Calculated properties

Calculations on Ir (space group I4/mmm) with vdW-DF3-opt1 yield a volume of the unit cell of 29.35 Å³, a number of atoms in the cell of 2 and a volume per atom of 14.67 Å³.

With PET-OMAD-S (machine-learned potential), we obtain for TaCuAl (space group Amm2) a volume of the unit cell (24 atoms) of 340.8 Å³.

With SCAN, we obtain for CaF2-type PtIn2 a volume of the unit cell of 254.7 Å³ and a number of formula units Z of 4.

Calculations on Ba2Sr2O(O2)3 (space group Pmma) with r2SCAN+rVV10 yield a volume of the unit cell (22 atoms) of 347.8 Å³.

Calculations on Ru3PtNi3Ge4 (space group P3m1) with GGA-PBEsol yield a volume of the unit cell (11 atoms) of 150.9 Å³ and a volume per atom of 13.72 Å³.

With r²SCAN, we obtain for MoTi3Si4 (space group Pmm2) a volume of the unit cell of 117.8 Å³ and a number of formula units Z of 1.

With LDA, we obtain for In2TlAl2Sb5 (space group Imm2) a volume of the unit cell of 636.5 Å³, a number of formula units Z of 2 and a volume per atom of 31.83 Å³.

With GGA-PBE, we obtain for TaNbP2 (space group Pmc21) a volume of the unit cell of 127.9 Å³ and a number of formula units Z of 2.

Calculations on MgCdSi2Sb2P2 (space group C2) with PBEsol+D3(BJ) yield a volume of the unit cell of 384.7 Å³ and a number of formula units Z of 2.

With r2SCAN+rVV10, we obtain for TiW2 (space group I4/mmm) a volume of the unit cell of 94.77 Å³, a number of formula units Z of 2 and a volume per atom of 15.80 Å³.

With revTPSS, we obtain for SrGa2S4 (space group Fddd) a volume of the unit cell (224 atoms) of 5291 Å³.

With GGA-PBEsol, we obtain for Ag4Sn (space group I4/m) a volume of the unit cell of 178.2 Å³, a number of formula units Z of 2 and a volume per atom of 17.82 Å³.